DFT results

Q: What does HSE06 give for Cl3CuFeI (space group P1)?
A: The sizes of the largest moments within atomic spheres (Fe) is 3.87 μB, the sizes of the largest moments within atomic spheres (Cl) is 0.13 μB and the sizes of the largest moments within atomic spheres (I) is 0.13 μB.

Task: estimate the r2SCAN result for Ca2MgIn5 (space group I4/mmm).
Answer: resistivity times mean free path along worst axis 14.6 ×10⁻¹⁶ Ω m²

Task: estimate the r2SCAN result for BaC2MgO6 (space group R-3).
Answer: elastic constant (C15) -7.4 GPa

Task: estimate the r2SCAN result for Cu9La3Zn2 (space group Immm).
Answer: electrons per atom (filled shells, La 5d) 2.7, band centre from the Fermi level (filled shells, La 5d) -2.51 eV, electrons per atom (filled shells, La 4f) 0.2, band centre from the Fermi level (filled shells, La 4f) -1.97 eV, electrons per atom (filled shells, Cu 3d) 9.7 and band centre from the Fermi level (filled shells, Cu 3d) -3.12 eV

Q: What does SCAN give for CaGeHg (space group P4/nmm)?
A: The reflectance at 589 nm is 61.15 %, the refractive index at 589 nm is 4.540, the extinction coefficient at 589 nm is 4.007, the refractive index at 193 nm is 0.936 and the extinction coefficient at 193 nm is 1.707.

Q: What does r2SCAN give for MnPd4Sn (space group C2/m)?
A: The field gradient Vzz (Mn) is 1.55 ×10²¹ V/m², the field gradient's asymmetry (Mn) is 0.52, the quadrupole coupling size (Mn) is 12.4 MHz, the highest NQR line (Mn) is 3.54 MHz, the field gradient Vzz (Sn) is -3.48 ×10²¹ V/m² and the field gradient's asymmetry (Sn) is 0.78.

Task: estimate the HSE06 result for the (100) surface of SnSiF6 (space group Fm-3m) (ending in F over SnSiF4, from the bulk band edges).
Answer: surface ionization energy 8.90 eV

Task: estimate the HSE06 result for CdSSe4TeZn5 (space group P3).
Answer: theoretical band gap 2.43 eV

Q: What does HSE06+D3(BJ) give for Pt5S3Se6Te (space group P3m1) (biaxially strained by +1.5% in the (0001) plane)?
A: The theoretical band gap is 0.00 eV.

Task: estimate the HSE06 result for Ca2N3P(001) (space group Cmce) (outermost layer N, subsurface Ca, from the bulk band edges).
Answer: surface ionization energy 4.75 eV

Q: What does r²SCAN+rVV10 give for Ti9Se2(100) deposited on Cs2S3(110)?
A: The shortest distance across is 2.37 Å and the interface dipole is 0.93 eV.

Q: What does r2SCAN give for Zr6AlGa2C3 (space group C2/m)?
A: The mean distance from Ga to its 12 nearest neighbours is 3.153 Å and the mean distance from Al to its 12 nearest neighbours is 3.157 Å.

Task: estimate the r2SCAN result for ferroelastic K3NaO8Se2.
Answer: bulk modulus 34 GPa

Q: What does r²SCAN+rVV10 give for Se3Y2(001) (space group Fddd) (outermost layer YSe2, subsurface Y2Se2)?
A: The surface energy is 0.66 J/m².

Q: What does r²SCAN+rVV10 give for Ca4P2O(001) deposited on TaON(11-1)?
A: The work of separation is 0.982 J/m², the shortest distance across is 2.31 Å and the interface dipole is -0.966 eV.

Task: estimate the r²SCAN+rVV10 shifted to the HSE06 gap result for LiAg2AsSe4 (space group I-4).
Answer: refractive index at 589 nm (across c) 3.44 and refractive index at 589 nm (along c) 2.99

Q: What does r2SCAN give for LaNiPtSn2 (space group P4/nmm)?
A: The quadrupole coupling size (Ni) is 5.58 MHz and the highest NQR line (Ni) is 2.79 MHz.

Q: What does r2SCAN give for Ge2Pd6S (space group P-62m)?
A: The interband ε2 (3 eV) is 10 and the interband ε2 (5 eV) is 6.8.

Q: What does HSE06 + SOC give for conduction electrons in Nb4O15Sr5 (space group P-3m1)?
A: The Seebeck coefficient at 600 K (doping 1e+18 per cm³) is -713 μV/K, the Seebeck coefficient at 600 K (doping 1e+19 per cm³) is -516 μV/K, the Seebeck coefficient at 600 K (doping 1e+20 per cm³) is -328 μV/K and the Seebeck coefficient at 600 K (doping 1e+21 per cm³) is -167 μV/K.

Q: What does r²SCAN + SOC give for p-type transport in MoO12Sc6 (space group R-3)?
A: The highest power factor over relaxation time (300 K) is 18 ×10¹⁰ W/(m K² s), the highest power factor over relaxation time (600 K) is 25 ×10¹⁰ W/(m K² s) and the highest power factor over relaxation time (900 K) is 28 ×10¹⁰ W/(m K² s).

Task: estimate the r²SCAN+rVV10 result for CdMgSb4 (space group C2).
Answer: lattice thermal conductivity along a at 300 K by the Boltzmann equation in r2SCAN 1.43 W/(m K), lattice thermal conductivity along b at 300 K by the Boltzmann equation in r2SCAN 1.36 W/(m K), lattice thermal conductivity along c at 300 K by the Boltzmann equation in r2SCAN 1.97 W/(m K), free path beyond which half of the heat is carried at 300 K by the Boltzmann equation in r2SCAN 63.3 nm, mean lattice thermal conductivity with one isotope of each element at 300 K by the Boltzmann equation in r2SCAN 1.54 W/(m K) and share of the heat-carrying phonons' scattering that is by four-phonon collisions at 300 K by the Boltzmann equation in r2SCAN 13.5 %

Q: What does r2SCAN give for Bi2Rh3S2 (space group C2/m)?
A: The electrons per atom (filled shells, Rh 4d) is 8.2, the band centre from the Fermi level (filled shells, Rh 4d) is -2.71 eV, the electrons per atom (filled shells, Bi 6s) is 1.9, the band centre from the Fermi level (filled shells, Bi 6s) is -11.18 eV, the electrons per atom (filled shells, Bi 6p) is 2.8 and the band centre from the Fermi level (filled shells, Bi 6p) is -3.55 eV.

Task: estimate the r2SCAN result for NaS2Tb (space group R-3m) (for T = 600 K).
Answer: frequency below which heat is carried in 100 nm grains (50%) 74 cm-1 and frequency below which heat is carried in 100 nm grains (90%) 139 cm-1

Q: What does r2SCAN give for B2GeMgO6 (space group R-3)?
A: The theoretical band gap is 5.34 eV.